* trigonal Cu₃ScS₃ [P-31m, #162]: the RPA on the volume (on PBEsol's orbitals) RPA atomic volume 16.24 A^3/atom
* trigonal Li₂CeF₆ [P-31m, #162]: the RPA on the volume (on PBEsol's orbitals) RPA atomic volume 12.13 A^3/atom